Hg(NH2)Cl (space group Pmma), at 300 K
functional: r2SCAN+rVV10
ω at 90% κph accumulation (100 nm grains): 135 cm⁻¹

rhombohedral Sc4Pt2AgZn (space group R-3m)
functional: r2SCAN
elastic stiffness constant C11: 182 GPa
elastic stiffness constant C12: 90.7 GPa
elastic stiffness constant C13: 82.6 GPa
elastic stiffness constant C33: 188 GPa
elastic stiffness constant C44: 38.4 GPa
elastic stiffness constant C14: -10.9 GPa

monoclinic Ti2WAl2 (space group C2/m)
functional: HSE06
cell volume per atom: 16 Å³/atom

monoclinic C8H5LiO4 (space group P21/c)
functional: r2SCAN+rVV10
computed band gap: 3.5 eV

La2PdPtO6 (space group C2/m)
functional: r2SCAN shifted to the HSE06 gap
long-wavelength refractive index: 2.44
electronic contribution to the dielectric constant: 5.97
n(589 nm): 2.58
birefringence Δn at long wavelengths: 0.116
optical birefringence at 589 nm: 0.161
threshold energy for direct absorption of 1 per micrometer: 3.12 eV

tetragonal K2GeBr2Cl2 (space group I4/mmm)
functional: r2SCAN+rVV10
cell volume per atom: 31 Å³/atom

hexagonal Co3MnO8 (space group P63mc)
functional: r2SCAN+U
first-order pressure coefficient of the electronic gap: -9.4 meV/GPa
computed band-gap deformation potential dE_g/d ln V: 1.49 eV
logarithmic derivative of the magnetic moment with respect to volume: 0.97
bulk modulus −V(∂P/∂V): 158 GPa

PbSnTe2 (space group R-3m), electrons
functional: HSE06 + SOC
maximum S²σ/τ at room temperature: 11 ×10¹⁰ W/(m K² s)
maximum S²σ/τ at 600 K: 47 ×10¹⁰ W/(m K² s)
maximum S²σ/τ at 900 K: 98 ×10¹⁰ W/(m K² s)

tetragonal SrNi2AsP (space group I4mm)
functional: r2SCAN
intensity reflection coefficient at 450 nm: 30 %
intensity reflection coefficient at 550 nm: 40 %
intensity reflection coefficient at 633 nm: 50 %
intensity reflection coefficient at 650 nm: 52 %

monoclinic Ba4SnSiSe8 (space group Pm)
functional: r2SCAN
lowest optical phonon frequency at Γ (imaginary shown as negative): 12.68 cm⁻¹
ε∞ (isotropic average): 5.176
static refractive index n(0) averaged over directions: 2.275

ZnGa2TeSe3 (space group P1)
functional: r2SCAN and r2SCAN+rVV10
largest linear electro-optic coefficient: 4.95 pm/V
largest product of the cubed refractive index and the Pockels coefficient: 99.5 pm/V
maximum n³r/ε with ε along the applied field: 9.56 pm/V

HfTi3In3 (space group P63/m)
functional: r2SCAN
cell volume per atom: 20 Å³/atom